Calculated properties

Formula	Space group	Theory	Result
trigonal BaVMo₂O₈	P-3m1	r2SCAN+U	unit-cell volume 202.8 Å³; number of atoms in the cell 12
monoclinic cadmium dibromide	C2/m	PET-OMAD-S+D3(BJ) (machine-learned potential)	unit-cell volume (12 atoms) 321.5 Å³
Ni2RhAl5	Imm2	hybrid DFT (HSE06)	unit-cell volume (Z = 2) 210.3 Å³
orthorhombic Au₂Ag₆Sb	Immm	r2SCAN+rVV10	unit-cell volume 323.3 Å³; number of formula units Z 2; volume per atom 17.96 Å³
monoclinic gallium monotelluride	-	DFT (r2SCAN)	unit-cell volume (Z = 12) 770.4 Å³
CdHgTe2	P3m1	PET-MAD-S 1.6 (machine-learned potential)	unit-cell volume 141.7 Å³; number of formula units Z 1; volume per atom 35.42 Å³
tetragonal MgNi₂Bi	P4/mmm	r2SCAN+rVV10	unit-cell volume 62.28 Å³; number of formula units Z 1; volume per atom 15.57 Å³
3R-LaCuO₂	-	DFT-LDA	unit-cell volume (hexagonal axes) 206.6 Å³; number of atoms in the cell 12